DFT results

RbNaBr2 in P4/mmm; PET-OMAD-S (machine-learned potential); cell volume V 137.6 Å³; number of formula units Z 1
Nb in Im-3m; WC; unit cell volume 35.15 Å³; number of atoms in the cell 2; volume per atom 17.57 Å³
cadmium metagermanate perovskite; DFT (r2SCAN); volume of the conventional unit cell (Z = 4) 205.4 Å³; volume per atom 10.27 Å³
CaLa3N4 in Pm-3m; DFT (r2SCAN); unit-cell volume 141.3 Å³; number of formula units Z 1; volume per atom 17.66 Å³